First-principles data

Sr10Mg2Fe3Mo5O30 in P-1, #2
functional: r2SCAN+U shifted to the HSE06 gap
refractive index at 589 nm (at 33° from a): 2.12
refractive index at 589 nm (at 37° from b): 2.28
refractive index at 589 nm (at 50° from c): 2.34